DFT results

When Y2HfTaZn12 (space group P-6m2) is calculated with MACE-MPA-0 (machine-learned potential), the unit cell volume is 269.2 Å³ and the number of formula units Z is 1.

We ran BLYP on the hafnium zirconium carbide HfZr3C4 (space group P4/mmm) and found that its cell volume V is 107.1 Å³, its number of formula units Z is 1 and its volume per atom is 13.38 Å³.

When MAX-phase GaTi2C is calculated with DFT-r2SCAN, the volume of the unit cell (Z = 2) is 108.9 Å³.

When NbAuPd (space group Cmme) is calculated with HISS, the unit-cell volume is 199.2 Å³ and the number of formula units Z is 4.

We ran SCAN on the calcium rhodium oxide Ca3RhO6 (space group Fm-3m) and found that its volume of the conventional unit cell (40 atoms) is 529.1 Å³.

When wurtzite-kesterite ZnAg2SiS4 is calculated with DFT-r2SCAN, the cell volume V (Z = 2) is 333.3 Å³.

We ran SevenNet-l3i5 (machine-learned potential) on the lead ruthenium tin oxide Pb2RuSnO6 (space group P4/mmm) and found that its conventional cell volume is 133.7 Å³ and its number of atoms in the cell is 10.

When the tin sulfide SnS2 (space group R-3m) is calculated with HSE06+D3, the volume of the unit cell (hexagonal axes, Z = 9) is 633.0 Å³.

We ran DFT-r2SCAN on the barium tantalum oxide BaTa2O6 (space group Fm-3m) and found that its unit cell volume (36 atoms) is 507.6 Å³ and its volume per atom is 14.10 Å³.

We ran MACE-MPA-0 (machine-learned potential) on Al4As3P (space group P-43m) and found that its cell volume (8 atoms) is 181.2 Å³.

When AgCuAl2O4 (space group P-6m2) is calculated with DFT-r2SCAN, the cell volume (Z = 1) is 83.64 Å³.

When TcCCl7 (space group C2/m) is calculated with r²SCAN+rVV10, the unit cell volume is 850.7 Å³, the number of atoms in the cell is 36 and the volume per atom is 23.63 Å³.

When BaPt intermetallic (space group R-3m) is calculated with DFT-HSE06, the cell volume (hexagonal axes) is 461.7 Å³, the number of formula units Z is 6 and the volume per atom is 38.47 Å³.

We ran DFT-r2SCAN on SrCaAu2Al2 intermetallic (space group P-3m1) and found that its unit cell volume is 142.2 Å³ and its number of formula units Z is 1.

When Ga2Bi2STe5 (space group R3m) is calculated with r²SCAN+rVV10, the unit cell volume (hexagonal axes, 30 atoms) is 888.4 Å³ and the volume per atom is 29.61 Å³.

When calomel (HgCl) is calculated with MACE-MPA-0 (a learned potential that was trained on PBE), at its own relaxed structure and not DFT's, the cell volume V is 249.9 Å³ and the number of atoms in the cell is 8.

We ran DFT-r2SCAN on GdGaAl intermetallic (space group P-6m2) and found that its volume of the conventional unit cell is 65.43 Å³ and its number of formula units Z is 1.

We ran CHGNet 0.3.0 (machine-learned potential) on the rubidium niobium fluoride RbNbF3 (space group Pm-3m) and found that its volume of the conventional unit cell (Z = 1) is 87.50 Å³.

When V2GdK2RbO8 (space group P-3m1) is calculated with r²SCAN+U, the cell volume V (Z = 1) is 237.0 Å³.

When the rubidium copper bismuth antimonide Rb5CuBiSb (space group R3m) is calculated with DFT-r2SCAN, the volume of the conventional unit cell (hexagonal axes) is 985.4 Å³, the number of formula units Z is 3 and the volume per atom is 41.06 Å³.

When Zr3Nb2GaAl3 intermetallic (space group P-3m1) is calculated with DFT-r2SCAN, the cell volume V is 333.0 Å³ and the number of atoms in the cell is 18.

When the zirconium vanadium tungsten carbide ZrVWC2 (space group R3m) is calculated with PET-OMat-S (machine-learned potential), the volume of the unit cell (hexagonal axes, 15 atoms) is 184.4 Å³.

When the scandium gold germanide ScAuGe (space group F-43m) is calculated with DFT-PBE, the volume of the conventional unit cell (Z = 4) is 248.3 Å³ and the volume per atom is 20.69 Å³.

When the lanthanum scandium zirconium nitride La2ScZrN4 (space group Pmma) is calculated with DFT-r2SCAN, the volume of the conventional unit cell (16 atoms) is 230.9 Å³.

We ran DFT-r2SCAN on Fe2NiPd6 intermetallic (space group Fmmm) and found that its conventional cell volume (Z = 4) is 502.9 Å³ and its volume per atom is 13.97 Å³.

When Co2Cr3SiC (space group Fd-3m) is calculated with DFT-r2SCAN, the unit cell volume (Z = 16) is 1163 Å³ and the volume per atom is 10.38 Å³.

We ran r²SCAN+rVV10+SOC on C8H8Br4 (space group P21/c) and found that its unit cell volume (Z = 2) is 516.6 Å³.

When PtAu (space group P4/mmm) is calculated with DFT-PBE, the unit-cell volume (Z = 1) is 33.45 Å³.

We ran SevenNet-l3i5 (machine-learned potential) on WMoN2 (space group P3m1) and found that its unit cell volume (8 atoms) is 82.90 Å³.

When RuGa2 intermetallic (space group Fddd) is calculated with vdW-DF2, the cell volume (24 atoms) is 383.0 Å³ and the volume per atom is 15.96 Å³.

When the sodium zinc sulfide Na2ZnS2 (space group Ibam) is calculated with DFT-PBEsol, the conventional cell volume is 412.3 Å³ and the number of atoms in the cell is 20.

When Ta8W (space group I4/mmm) is calculated with PET-MAD-S 1.6 (machine-learned potential), the unit cell volume is 321.1 Å³, the number of atoms in the cell is 18 and the volume per atom is 17.84 Å³.